Simulation summary

| compound | symmetry | theory | remark | total spin moment per formula unit [μB] |
|---|---|---|---|---|
| BaCu₂Te₂ | Pnma | HSEsol | - | 0.00 |
| Na₂MnThSe₄ | P2/m | r2SCAN+rVV10 | - | 0.00 |
| Ge₅Si₃O₁₆ | Cmmm | r2SCAN | - | 0.00 |
| CsRb(N3)2 | P4/m | r2SCAN | - | 0.00 |
| Np₂Fe₃Co | P6₃/mmc | r2SCAN | - | 0.20 |
| AuSiP | P6₃mc | HSE06 | - | 0.00 |
| Cr₃GeC | Cmcm | r2SCAN | - | 0.00 |
| Na₂PuCl₆ | C2/m | HSE06 | another spin order may be lower | 4.00 |
| BaMn₃Ni₆P₅ | P6₃/mmc | PBE | - | 0.00 |
| RbInP₂Se₆ | P312 | HSE06 | - | 0.00 |
| RbNb₃O₆(TeO₃)₂ | Pbcm | r2SCAN | - | 0.00 |
| Sr2Gd2O5 | R-3m | r2SCAN | - | 0.00 |
| turquoise (CuAl₆(PO₄)₄(OH)₈·4H₂O) | - | r2SCAN+U | - | 1.00 |
| L12 FePd3 | Pm-3m | optB88-vdW | - | 4.27 |
| Bi3MgO6 | R-3 | r2SCAN | - | 1.0 |
| Sr₅Cr₂VO₁₀ | I4mm | r2SCAN | another spin order may be lower | 1.73 |